Computed values

C4H6 in #12, under biaxial strain of -2.25% in the (001) plane
functional: r²SCAN+D3(BJ)
remark: doubtful
electron effective mass m*: 0.66 mₑ

Sr(SeH)Br in #12
functional: r²SCAN+rVV10
electron effective mass m*: 0.62 mₑ

Ba2CdH6 in Fm-3m
functional: r²SCAN+D3(BJ)
remark: doubtful
electron effective mass m*: 0.47 mₑ

ScInSb2Se6 in R3m
functional: optB88-vdW
remark: doubtful: the gap is so narrow that the bands may be inverted
electron effective mass m*: 0.43 mₑ